Simulation summary

compound, space group, system, theory, magnetic-ion contribution to the states at the poorer edge of the DMFT gap (0 if there is no gap or a wide band sets it) [%]
cobalt telluride Co3Te4, "Fd-3m, No. 227", "double counting: fixed, bands: r2scan, kelvin: 600", r2SCAN+DMFT at 600 K with a fixed double counting, 0.00